{"formula": "C3Nb2Ti2", "sg": "C2/m, No. 12", "xc": "DFT (r2SCAN)", "remark": "without LO-TO splitting", "top zone-centre optical mode [cm^-1]": 689}